Calculated properties

formula, symmetry, case, theory, result
rhombohedral As1 Y5, "R-3m, No. 166", -, GGA-PBEsol, density of states within about 0.2 eV of the Fermi energy 1.265 states/eV per atom; G_Hill 23.30 GPa; Hill Young's modulus EH 59.45 GPa; elastic constant C11 79.60 GPa; elastic constant C12 31.40 GPa; elastic constant C13 24.44 GPa
tetragonal Co8 W1, "I4/mmm, No. 139", -, mTASK, density of states within about 0.2 eV of the Fermi energy 0.791 states/eV per atom; degree of spin polarisation around EF -27.32 %; largest single-site spin moment (m_max) 1.924 μ_B
VP4, C2/c, +0.5% biaxial strain in the (100) plane, r²SCAN, density of states within about 0.2 eV of the Fermi energy 0.462 states/eV per atom; energy relative to the unstrained structure 0.579 meV atom⁻¹; average of the two in-plane principal stresses (tension taken as positive) 1.187 GPa
tetragonal O2 Y1, "I4_1/amd, No. 141", -, DFT-LDA, density of states within about 0.2 eV of the Fermi energy 2.111 states/eV per atom
(110) tetragonal Mo3 Ta2 surface, "P4/mmm, No. 123", 6.7 Å thick layer, r²SCAN, density of states within about 0.2 eV of the Fermi energy 0.972 states/eV per atom
tetragonal Ba1 Cd3 Zn1, "I4mm, No. 107", -, GGA-PBEsol, density of states within about 0.2 eV of the Fermi energy 0.681 states/eV per atom; G_Hill 14.34 GPa; Hill Young's modulus EH 38.84 GPa; elastic constant C11 55.15 GPa; elastic constant C12 35.11 GPa; elastic constant C13 40.34 GPa
monoclinic Au4 Sc1 Y1, "C2/m, No. 12", -, HSE, density of states within about 0.2 eV of the Fermi energy 0.298 states/eV per atom
tetragonal Al2 Co3 V1, "P4/mmm, No. 123", -2.4% [001] uniaxial strain, LDA (VWN), density of states within about 0.2 eV of the Fermi energy 1.053 states/eV per atom; degree of spin polarisation around EF 38.57 %; largest single-site spin moment (m_max) 0.432 μ_B